Calculated properties

crystal & space group & functional & result \\
\hline
KCuPuSe$_{3}$ & #63 & r2SCAN+rVV10 & conduction-band density-of-states effective mass 7.5 m₀; effective density of states for electrons at T = 300 K 5.2e+20 cm^-3; gap to the next-higher conduction band in the same spin channel 0.00 eV; effective hole mass 2.7 m₀; m$_{dh}$* 4.1 m₀; N$_{V}$ (300 K) 2.1e+20 cm^-3 \\
Mg$_{3}$BeAl$_{8}$O$_{16}$ & #186 & r2SCAN & conduction-band density-of-states effective mass 0.41 m₀; effective density of states for electrons at T = 300 K 6.6e+18 cm^-3; energy of the next conduction band above the lowest one 0.36 eV; effective hole mass 6.6 m₀; m$_{dh}$* 13 m₀; N$_{V}$ (300 K) 1.1e+21 cm^-3 \\
Tl3Mn2PaSe6 & C2/m & r2SCAN+rVV10 & conduction-band density-of-states effective mass 6.3 m₀; effective density of states for electrons at T = 300 K 4e+20 cm^-3; gap to the next-higher conduction band in the same spin channel 0.00 eV; effective hole mass 1.5 m₀; m$_{dh}$* 3.3 m₀; N$_{V}$ (300 K) 1.5e+20 cm^-3 \\
Rb$_{2}$MnGeI$_{6}$ & #1 & r2SCAN+U+rVV10 & conduction-band density-of-states effective mass 0.91 m₀; effective density of states for electrons at T = 300 K 2.2e+19 cm^-3; gap to the next-higher conduction band in the same spin channel 0.38 eV; effective hole mass 3.5 m₀; m$_{dh}$* 4.1 m₀; N$_{V}$ (300 K) 2.1e+20 cm^-3 \\
AgZnRuF$_{6}$ & #163 & r2SCAN & conduction-band density-of-states effective mass 8.6 m₀; effective density of states for electrons at T = 300 K 6.3e+20 cm^-3; gap to the next-higher conduction band in the same spin channel 1.25 eV; effective hole mass 22 m₀; m$_{dh}$* 22 m₀; N$_{V}$ (300 K) 2.6e+21 cm^-3 \\
CsRb$_{3}$Cl$_{4}$ & #65 & r2SCAN+rVV10 & conduction-band density-of-states effective mass 0.43 m₀; effective density of states for electrons at T = 300 K 7e+18 cm^-3; energy of the next conduction band above the lowest one 0.70 eV; effective hole mass 3.9 m₀; m$_{dh}$* 12 m₀; N$_{V}$ (300 K) 1e+21 cm^-3 \\
nickel(II) sulfate & #62 & r2SCAN+U & conduction-band density-of-states effective mass 12 m₀; effective density of states for electrons at T = 300 K 1.1e+21 cm^-3; gap to the next-higher conduction band in the same spin channel 0.00 eV; effective hole mass 3.4 m₀; m$_{dh}$* 4.5 m₀; N$_{V}$ (300 K) 2.4e+20 cm^-3 \\
PuBr$_{3}$Cl & #74 & r2SCAN+rVV10 & conduction-band density-of-states effective mass 5.1 m₀; effective density of states for electrons at T = 300 K 2.9e+20 cm^-3; gap to the next-higher conduction band in the same spin channel 0.03 eV; effective hole mass 5.7 m₀; m$_{dh}$* 5.3 m₀; N$_{V}$ (300 K) 3e+20 cm^-3 \\
rubidium dodecahydro-closo-dodecaborate & #202 & r2SCAN & conduction-band density-of-states effective mass 0.56 m₀; effective density of states for electrons at T = 300 K 1.1e+19 cm^-3; energy of the next conduction band above the lowest one 1.27 eV; effective hole mass 19 m₀; m$_{dh}$* 29 m₀; N$_{V}$ (300 K) 3.9e+21 cm^-3 \\
CsMnInBr$_{4}$ & #11 & r2SCAN+U+rVV10 & conduction-band density-of-states effective mass 2.1 m₀; effective density of states for electrons at T = 300 K 7.6e+19 cm^-3; gap to the next-higher conduction band in the same spin channel 0.18 eV; effective hole mass 1.1 m₀; m$_{dh}$* 1.9 m₀; N$_{V}$ (300 K) 6.8e+19 cm^-3 \\
C$_{11}$H$_{12}$BrClN$_{2}$O$_{2}$ & #2 & r2SCAN+rVV10 & conduction-band density-of-states effective mass 5.1 m₀; effective density of states for electrons at T = 300 K 2.9e+20 cm^-3; energy of the next conduction band above the lowest one 0.12 eV; effective hole mass 5.0 m₀; m$_{dh}$* 6.0 m₀; N$_{V}$ (300 K) 3.7e+20 cm^-3 \\
mercury(I) fluoride & #139 & r2SCAN+rVV10 & conduction-band density-of-states effective mass 0.54 m₀; effective density of states for electrons at T = 300 K 1e+19 cm^-3; effective hole mass 2.9 m₀; m$_{dh}$* 6.6 m₀; N$_{V}$ (300 K) 4.2e+20 cm^-3; E(VB) − E(VB−1) 1.86 eV \\